Simulation summary

When the (11-20) surface of LaCoPoO6 (space group P312) (10.4 Å film) is calculated with DFT-PBEsol, the net magnetic moment is 0.1 μB per atom.

We ran DFT-r2SCAN on Cu2ZnGeSe2S2 (space group Fmm2) and found that its strongest infrared line is 272 cm-1, its strongest infrared line's intensity is 352 km/mol, its total infrared intensity is 1483 km/mol and its highest polar longitudinal frequency is 351 cm-1.

We ran DFT-HSE06 on Ag2NaRbSe2 (space group C2/m, No. 12) and found that its mean electron effective mass is 0.46 electron masses.

We ran DFT-r2SCAN on quadruple perovskite Ru4Cu3CaO12 and found that its magnetisation is 0.29 T and its spin polarisation at Fermi level is -100 %.

When InAgSiSe4 (space group I-4, No. 82) is calculated with DFT-PBEsol (remark: doubtful), the static dielectric constant is 12.

We ran r2SCAN+rVV10 on VSCl (space group C2/m, No. 12) and found that its calculated band gap is 0.6 eV.

We ran DFT-HSE06 on VAmSiO5 (space group P-1, No. 2) and found that its calculated least direct gap is 2.08 eV.

We ran DFT-PBEsol on Sn3S (space group R-3c, No. 167) and found that its density of states within about 0.2 eV of the Fermi level is 0.509 states/eV per atom.